Computed values

## LaAu<sub>2</sub>Sn intermetallic (Fm-3m)
r²SCAN results
E<sub>f</sub>: -0.74 eV per atom

## Na<sub>2</sub>Ni(AsO<sub>4</sub>)(CO<sub>3</sub>) (P2<sub>1</sub>/m)
r2SCAN+U results
E<sub>f</sub>: -1.61 eV per atom

## LuTeCl (P4/nmm)
rMS-RPBEl results
E<sub>f</sub>: -1.50 eV per atom

## zirconium vanadium sulfide (Zr<sub>9</sub>V<sub>4</sub>S) (Cmcm)
r²SCAN results
E<sub>f</sub>: -0.23 eV per atom